First-principles data

Sr₄Rh₃C₅ (space group C2/m, monoclinic) was studied in r²SCAN (remark: metallic, and in good metals electrons carry most of the heat), where its ratio of bulk modulus to shear modulus equals 2.75, its longitudinal elastic wave velocity (v_l) equals 4.67 km/s, its sound velocity v_T (shear mode) equals 2.31 km/s, its mean sound velocity v_m equals 2.60 km/s, its Debye temperature θ_D equals 290 K and its κ_min equals 0.73 W/(m·K). Within r²SCAN, GaVO4 (space group Cmcm) is found to have a percent expansion of the a axis for 1% volume expansion of 0.12, a percent change in lattice parameter b per 1% change in volume of 0.47 and a relative change in cell parameter c (%) for a relative volume change of 1% of 0.41. Within r2SCAN+U, CsRbNpBr6 (space group P-31c) is found to have an avg. Bader charge (Cs) of 0.88 e, an avg. Bader charge (Rb) of 0.88 e, an avg. Bader charge (Np) of 2.19 e and an avg. Bader charge (Br) of -0.66 e. NbFeCoGa (space group F-43m, cubic) was studied in GGA-PBEsol, where its net magnetization equals 0.25 μB/atom. As substituting for S (site 2 of 2) in a sheet of ZrS2I2 (1 in 12) was studied in GGA-PBEsol, where its EA equals 5.07 eV. A (001)-oriented surface of InO (space group I4/mmm, tetragonal) (outermost layer In, subsurface 2 O, from the bulk band edges) was studied in r²SCAN, where its surface EA equals 4.32 eV. Within PET-OMat-S (machine-learned potential), MgSe₂ (space group R-3m, rhombohedral) (remark: without LO-TO splitting) is found to have a highest optical phonon frequency at Γ of 266 cm^-1. Within r²SCAN, Na₂Ni₂TiS₄ (space group C2/m, monoclinic) is found to have a principal EFG component V_zz at the Na site of -0.45 ×10²¹ V/m², an electric field gradient asymmetry η at the sodium nucleus of 0.28, an abs(C_Q) for Na of 1.13 MHz, a highest nuclear quadrupole resonance frequency of sodium of 0.571 MHz, a principal EFG component V_zz at the Ni site of 3.34 ×10²¹ V/m² and an electric field gradient asymmetry η at the nickel nucleus of 0.69. tetragonal BaTiO₃(110)/cubic ZrO₂(110) was studied in r2SCAN+rVV10 with HSE06 band edges, where its E_v(BaTiO₃) - E_v(ZrO₂) equals -0.179 eV and its E_c(BaTiO₃) - E_c(ZrO₂) equals -1.89 eV. Within r²SCAN, Al₃Si (space group Pm-3m, cubic) is found to have a volume-normalized absorption cross section of a small nanosphere in water (400–700 nm) of 2.7 μm²/μm³ and a volume-normalized absorption cross section of a small nanosphere in water (700–1350 nm) of 0.71 μm²/μm³. The point defect Ba(La) in LaIn₂Sn (space group P4/mmm, tetragonal) (1/8 substitution) was studied in vdW-DF3-opt1 (remark: doubtful: it includes the strain energy of another functional's geometry), where its ΔE_sub equals 0.84 eV. Within r2SCAN+rVV10 with HSE06 band edges, the point defect V(Te) in Ag₂CdSiTeSe₃ (space group Cm, monoclinic) (at the allowed chemical potentials that minimize its formation energy) is found to have an E_form (E_F at midgap) of 1.54 eV. Within HSE06 + spin-orbit coupling, holes in the valence band of Ba₃B₆O₁₁F₂ (space group P2₁, monoclinic) (remark: The holes are so heavy that they may hop rather than move in bands, which the calculation assumes) is found to have a maximum power factor per unit relaxation time (PF/τ) at 300 K of 2.7 ×10¹⁰ W/(m K² s), a maximum power factor per unit relaxation time (PF/τ) at 600 K of 2.0 ×10¹⁰ W/(m K² s) and a maximum power factor per unit relaxation time (PF/τ) at 900 K of 1.6 ×10¹⁰ W/(m K² s). Ti₂N deposited on GaSb(001) was studied in r2SCAN with HSE06 band edges (remark: this method failed its lab check), where its Schottky barrier height for electrons equals 0.36 eV and its Schottky barrier height for holes equals 0.17 eV. Within r²SCAN, Sr3Ir4Sn13 (space group Pm-3n) is found to have a formation energy from the elements of -0.46 eV atom⁻¹. Within rVV10, PtSnS₂Te₂ (space group P3m1, trigonal) (remark: doubtful: it relaxed to a cell whose proportions differ from the given one's by over 8%) is found to have a lowest Γ-point phonon frequency excluding acoustic modes (imaginary reported as negative) of 26.82 cm^-1. Within GW (G0W0@r2SCAN+U), Sr4Cr3O10 (space group I4/mmm) is found to have a Z(VBM) of 0.67 and a quasiparticle residue at the bottom of the conduction band of 0.64. Within r2SCAN+D4, C₆H₆N₂O₄Se (space group Cc, monoclinic) is found to have a formation energy from the elements of -0.12 eV atom⁻¹. In the lab, P2O3 (P21/m) shows a density of 2.14 g/cm³. P2O3 (space group P21) was studied in r2SCAN+rVV10, where its G equals 19.3 GPa, its Young modulus equals 46.0 GPa, its Poisson's ratio ν equals 0.19, its volumetric mass density equals 2.61 g/cm³, its bulk modulus B equals 18.7 GPa and its universal anisotropy index (5G_V/G_R + K_V/K_R − 6) equals 3.3. CB electrons in Ag₂As₃ (space group C2/m, monoclinic) was studied in HSE06 + spin-orbit coupling, where its maximum power factor per unit relaxation time (PF/τ) at 300 K equals 11 ×10¹⁰ W/(m K² s), its maximum power factor per unit relaxation time (PF/τ) at 600 K equals 34 ×10¹⁰ W/(m K² s) and its maximum power factor per unit relaxation time (PF/τ) at 900 K equals 56 ×10¹⁰ W/(m K² s). Within PET-MAD-S 1.6 (machine-learned potential), Ga6PAs2Sb3 (space group P3m1) is found to have a c44 of 32.22 GPa, a Poisson's ratio (Voigt–Reuss–Hill average) of 0.244, a calculated Vickers hardness (empirical relation) of 5.328 GPa, a longitudinal sound speed in the polycrystalline material of 4.451 km/s, a v_t (polycrystal) of 2.590 km/s and a Debye temperature (elastic) of 291.1 K. Within r²SCAN, AcCoIO6 (space group P312) is found to have an abs(C_Q) for O of 8.41 MHz and a highest nuclear quadrupole resonance frequency of oxygen of 2.50 MHz. Within r²SCAN, Ti2NiPtAl2 (space group P-6m2) is found to have a G of 59.2 GPa, a Young modulus of 158 GPa, a Poisson's ratio ν of 0.33, a volumetric mass density of 7.62 g/cm³, a bulk modulus B of 154 GPa and a universal anisotropy index (5G_V/G_R + K_V/K_R − 6) of 0.64. Be₂ZnH₆ (space group Ibam, orthorhombic) was studied in r²SCAN, where its a-axis hole mass m_h,a equals 0.77 m₀, its hole eff. mass (b direction) equals 2.8 m₀ and its effective mass of holes in the c direction equals 3.0 m₀.